Simulation summary

crystal & space group & case & theory & remark & result \\
\hline
Li2NiRh2O6 & C2/m, monoclinic & - & hybrid DFT (HSE06) & - & calculated band gap 0.37 eV \\
strontium pyrophosphate & C2/m, monoclinic & - & MACE-MPA-0 (machine-learned potential) & - & lowest optical phonon at the zone centre (negative if imaginary) 58.94 cm⁻¹ \\
Sr2BiFeO6 & P21/c, monoclinic & - & r2SCAN+U & - & volume 13.3 Å³/atom \\
Y4Co & Fdd2 & - & DFT (r2SCAN) & - & net magnetic moment 0.17 μB/atom \\
C4H8CaO10P2 & P2/c, monoclinic & - & r2SCAN+rVV10 & - & mean electron effective mass 20.00 m_e \\
BaLaInO4 & P21/c & - & DFT (r2SCAN) & - & electrons per atom (filled shells, Ba 5p) 5.9; band centre from the valence band top (filled shells, Ba 5p) -10.86 eV; electrons per atom (filled shells, La 5d) 1.2; band centre from the valence band top (filled shells, La 5d) -2.04 eV; electrons per atom (filled shells, La 4f) 0.2; band centre from the valence band top (filled shells, La 4f) -1.23 eV \\
amorphous Si0.58Al0.33Ca0.09O1.745 & - & - & r2SCAN+rVV10 & a learned potential made the glass; this method failed its lab check; its conductivities tend to be low & Allen-Feldman thermal conductivity at 300 K 0.947 W/(m K); thermal diffusivity at 300 K 0.499 mm²/s \\
Ni6B2P & Immm, orthorhombic & - & DFT (r2SCAN) & - & electrons per atom (filled shells, Ni 3d) 8.8; band centre from the Fermi level (filled shells, Ni 3d) -2.43 eV; electrons per atom (filled shells, B 2p) 2.8; band centre from the Fermi level (filled shells, B 2p) -5.57 eV; electrons per atom (filled shells, P 3p) 3.7; band centre from the Fermi level (filled shells, P 3p) -6.28 eV \\
Gd3NiGa5 & P-62m, hexagonal & 155Gd Mössbauer spectrum & DFT (r2SCAN) & - & isomer shift against a source in SmPd3 (Gd) 0.40 mm/s; quadrupole coupling (Gd) -4.45 mm/s; field gradient Vzz (Gd) -10.1 ×10²¹ V/m² \\
SrPd3Si & Imma, orthorhombic & - & DFT (r2SCAN) & - & absorption of a small sphere in water (400 to 700 nm) 18 μm²/μm³; absorption of a small sphere in water (700 to 1350 nm) 7.9 μm²/μm³ \\
2H-molybdenum disulfide & - & Hf substitutional on Mo (Hf_Mo) & r2SCAN+rVV10 with HSE06 band edges & - & zero phonon line (hole capture at charge -2) 0.78 eV; relaxation energy (hole capture at charge -2) 0.01 eV; emission peak if radiative (hole capture at charge -2) 0.76 eV; emission width at 300 K (hole capture at charge -2) 0.06 eV \\
cubic strontium titanate & Pm-3m, cubic & diffusion of interstitial Sr, ion charge: 2, path: the easiest & r2SCAN on a learned potential's paths & - & migration barrier 1.27 eV \\